Computed values

r²SCAN gives Ta2Pt3Se8 (#55) a volume of the unit cell (Z = 2) of 607.1 Å³.

MACE-MPA-0 (machine-learned potential) predicts that NaVI3 (P63/mmc) (remark: not the ground state) has a volume of the unit cell (Z = 2) of 377.7 Å³.